Calculated properties

At the G0W0@r2SCAN (with r2SCAN's spin-orbit coupling added) level, tritin tetroxide (space group No. 14) shows a calculated excess of the least direct gap over the band gap by G0W0 with spin-orbit coupling of 0.24 eV.